First-principles data

Formula & Space group & Functional & Remark & Computed E_gap [eV] \\
\hline
C₃H₅I₅NNb & Pna2₁ & HSE06+D3(BJ) & - & 1.60 \\
IrMoZrHf & P4mm & DFT-HSE06 & - & 0.00 \\
ErNiSb2 & P4/nmm & DFT-r2SCAN & 4f levels left out & 0.00 \\
Ga3VO6 & P-1 & r2SCAN+U & - & 1.69 \\